DFT results

HSE06 with spin-orbit coupling predicts that Os₂VGa (space group Fm3̄m, #225) has an Eg (HSE06+SOC) of 0.00 eV and a signed inversion gap at the HSE06 level (positive if normal, negative if inverted) of 0.28 eV.
HSE06 with spin-orbit coupling gives Bi₂MgI₂ (space group R3̄m, #166) an Eg (HSE06+SOC) of 0.47 eV and a HSE06 topological band gap of 0.47 eV.
HSE06 with spin-orbit coupling gives Cs2PdAt6 (space group I4/mmm) an Eg (HSE06+SOC) of 0.17 eV, a signed inversion gap at the HSE06 level (positive if normal, negative if inverted) of 0.73 eV and a HSE06 topological band gap of 0.00 eV.
HSE06 with spin-orbit coupling predicts that RbHgSb (space group P6₃/mmc, #194) has an Eg (HSE06+SOC) of 0.32 eV and a HSE06 topological band gap of 0.32 eV.
HSE06 with spin-orbit coupling predicts that Ta₂PdS₆ (space group C2/m, #12) has an Eg (HSE06+SOC) of 0.21 eV, a signed inversion gap at the HSE06 level (positive if normal, negative if inverted) of 0.75 eV and a HSE06 topological band gap of 0.00 eV.
HSE06 with spin-orbit coupling gives MgGa₂Bi₂Se (space group P6₃/mmc, #194) an Eg (HSE06+SOC) of 0.00 eV, a signed inversion gap at the HSE06 level (positive if normal, negative if inverted) of 0.10 eV and a HSE06 topological band gap of 0.00 eV.
HSE06 with spin-orbit coupling predicts that Pb3Bi2O3 (space group P21/m) has an Eg (HSE06+SOC) of 0.43 eV and a HSE06 topological band gap of 0.43 eV.